DFT results

Tl3Ga9O2S13 (P-6) by r²SCAN → vibrational free energy at 50 K 40 meV per atom, vibrational free energy at 100 K 35 meV per atom, vibrational free energy at 200 K 15 meV per atom, vibrational free energy at 298 K -15 meV per atom, vibrational free energy at 600 K -147 meV per atom, vibrational free energy at 1000 K -380 meV per atom
strontium molybdate (Cmcm) by r²SCAN → vibrational free energy at 50 K 65 meV per atom, vibrational free energy at 100 K 62 meV per atom, vibrational free energy at 200 K 49 meV per atom, vibrational free energy at 298 K 28 meV per atom, vibrational free energy at 600 K -74 meV per atom, vibrational free energy at 1000 K -263 meV per atom
AgCaAsO4 (Cmcm) by r²SCAN → vibrational free energy at 50 K 62 meV per atom, vibrational free energy at 100 K 59 meV per atom, vibrational free energy at 200 K 46 meV per atom, vibrational free energy at 298 K 25 meV per atom, vibrational free energy at 600 K -77 meV per atom, vibrational free energy at 1000 K -267 meV per atom
TiSr2BaO5 (Immm) by r²SCAN → vibrational free energy at 50 K 51 meV per atom, vibrational free energy at 100 K 49 meV per atom, vibrational free energy at 200 K 36 meV per atom, vibrational free energy at 298 K 15 meV per atom, vibrational free energy at 600 K -89 meV per atom, vibrational free energy at 1000 K -285 meV per atom
NiGeF6 (R-3) by r2SCAN+U → vibrational free energy at 50 K 61 meV per atom, vibrational free energy at 100 K 59 meV per atom, vibrational free energy at 200 K 50 meV per atom, vibrational free energy at 298 K 33 meV per atom, vibrational free energy at 600 K -57 meV per atom, vibrational free energy at 1000 K -233 meV per atom
InCuPt2 (P4/mmm) by r²SCAN → vibrational free energy at 50 K 22 meV per atom, vibrational free energy at 100 K 17 meV per atom, vibrational free energy at 200 K -8 meV per atom, vibrational free energy at 298 K -44 meV per atom, vibrational free energy at 600 K -199 meV per atom, vibrational free energy at 1000 K -465 meV per atom
Sn2Zn3O7 (Cmc21) by r²SCAN → vibrational free energy at 50 K 63 meV per atom, vibrational free energy at 100 K 61 meV per atom, vibrational free energy at 200 K 52 meV per atom, vibrational free energy at 298 K 34 meV per atom, vibrational free energy at 600 K -56 meV per atom, vibrational free energy at 1000 K -231 meV per atom
WSr2N3 (P-1) by r²SCAN → vibrational free energy at 50 K 56 meV per atom, vibrational free energy at 100 K 53 meV per atom, vibrational free energy at 200 K 39 meV per atom, vibrational free energy at 298 K 16 meV per atom, vibrational free energy at 600 K -92 meV per atom, vibrational free energy at 1000 K -291 meV per atom